First-principles data

- SmAg2Ge2 in No. 139: DFT (PBEsol) (remark: other calculations of this phase find no net moment) total spin moment 5.70 μB per formula unit
- Au2O3Se3S in No. 4: r2SCAN+rVV10 magnetic moment 0.00 μB per formula unit
- EuHfAs2 in R-3m: r2SCAN meta-GGA magnetic moment per formula unit 0.00 μB
- Zr2IrSn in No. 14: r2SCAN meta-GGA total spin moment 0.00 μB/formula unit
- K3Co5S9 in No. 8: r2SCAN meta-GGA total spin moment per formula unit 0.00 μB
- Cu2W4O11Te2 in No. 68: r2SCAN meta-GGA total magnetic moment per formula unit 0.00 μB
- Pr2Hf2O7 in Fd-3m: r2SCAN meta-GGA (remark: 4f moments left out) total spin moment 0.00 μB/formula unit
- IrN2 in P21/c: r2SCAN meta-GGA magnetic moment 0.00 μB/formula unit